Computed values

crystal & space group & system & functional & electron mobility calculated with full electron–phonon matrix elements [cm²/(V s)] \\
\hline
tetragonal ordered Cd₀.₅Zn₀.₅Te & I-42d, No. 122 & carriers: electrons & full matrix elements in PBEsol, on HSE06's bands & 1400 \\